Simulation summary

formula	symmetry	theory	remark	result
CuNb3O8	P-1, triclinic	r2SCAN	-	unit cell volume (Z = 2) 331.0 Å³
Y4AlS3	I4/mmm, tetragonal	r²SCAN+SOC	-	conventional cell volume 363.7 Å³; number of formula units Z 2
PbSiGe2	Pmm2	HSE06	-	unit-cell volume 104.3 Å³; number of atoms in the cell 4
MnIrGe2	P6/mmm	PBEsol	-	unit-cell volume 190.1 Å³; number of formula units Z 3; volume per atom 15.85 Å³
ordered Sc0.375In0.375Ga0.25N	P2/m, monoclinic	PET-OMat-S (machine-learned potential)	-	cell volume V (16 atoms) 187.5 Å³; volume per atom 11.72 Å³
ordered Hf0.5Zr0.5NbSn	Fmm2, orthorhombic	optPBE-vdW	-	unit cell volume 512.5 Å³; number of atoms in the cell 24; volume per atom 21.35 Å³
YTiNbO6	P21/c, monoclinic	r2SCAN	-	conventional cell volume 422.6 Å³; number of formula units Z 4
CaMgPd2Zn	I-4m2	PET-MAD-S 1.6 (machine-learned potential)	-	unit cell volume 195.4 Å³; number of formula units Z 2
FeWCl5	C2/m, monoclinic	r²SCAN+U+rVV10	-	volume of the conventional unit cell 661.1 Å³; number of formula units Z 4
C15 TaV2	-	r2SCAN	-	volume of the unit cell 357.8 Å³; number of atoms in the cell 24
BaGeSb	P-6m2	r²SCAN-L	-	unit cell volume 99.00 Å³; number of atoms in the cell 3
CaAl2ZrO6	P4/mmm, tetragonal	LDA	-	volume of the unit cell (Z = 1) 94.64 Å³
zirconium oxysulfate	Pnma, orthorhombic	r2SCAN	-	conventional cell volume (Z = 4) 452.2 Å³
In5AlAs3PSb2	Pm, monoclinic	PBEsol	-	unit-cell volume 347.0 Å³; number of formula units Z 1
fcc iridium	-	PET-MAD-S 1.6 (machine-learned potential)	-	unit-cell volume 57.19 Å³; number of atoms in the cell 4; volume per atom 14.30 Å³
Zr2SSeTe2	P3m1, trigonal	LDA	-	conventional cell volume 150.0 Å³; number of formula units Z 1
titanium triselenide	Cmcm, orthorhombic	LDA	-	unit cell volume (16 atoms) 326.1 Å³
LiGaSSe	Pmn21, orthorhombic	PBEsol	-	volume of the conventional unit cell 173.6 Å³; number of formula units Z 2; volume per atom 21.71 Å³
W2TiVS5Te3	Cm, monoclinic	r²SCAN+D3(BJ)	-	volume of the conventional unit cell 496.3 Å³; number of atoms in the cell 24
Fe5Ga3	Cmmm, orthorhombic	r2SCAN	-	volume of the unit cell 203.4 Å³; number of formula units Z 2
Sc2MoB6	P6/mmm, hexagonal	PET-OMAD-S (machine-learned potential)	-	unit-cell volume 82.44 Å³; number of atoms in the cell 9; volume per atom 9.160 Å³
HfTa3N6	P21/m	r2SCAN	-	unit cell volume (Z = 2) 203.4 Å³
CaRh2Si	Pnma	r2SCAN	-	unit cell volume (Z = 4) 264.8 Å³; volume per atom 16.55 Å³
TaNbN	P4/nmm, tetragonal	PBEsol	-	conventional cell volume 77.13 Å³; number of atoms in the cell 6; volume per atom 12.85 Å³
BaSr8Ca4	I4/m, tetragonal	r2SCAN	-	unit cell volume 1368 Å³; number of atoms in the cell 26
Ba6Ni5O15	R32, rhombohedral	PBEsol	-	unit-cell volume (hexagonal axes) 1058 Å³; number of atoms in the cell 78
ordered Mg0.5Hg0.5S	P-4m2, tetragonal	LDA	-	conventional cell volume (4 atoms) 92.40 Å³
GeSi5P4N4	Pm, monoclinic	PBE	-	unit cell volume 218.8 Å³; number of formula units Z 1; volume per atom 15.63 Å³
ZrPt2SeTe5	P3m1, trigonal	PBE+D3(BJ)	-	unit cell volume (Z = 1) 227.3 Å³
tetragonal Sr2ZnMoO6	-	r2SCAN	-	unit cell volume (Z = 2) 248.4 Å³
Co5Si	Cmmm, orthorhombic	HSE06	doubtful	cell volume V (Z = 2) 136.9 Å³
ZnS2O5	Pbcn, orthorhombic	PBEsol	-	volume of the unit cell 398.9 Å³; number of formula units Z 4; volume per atom 12.47 Å³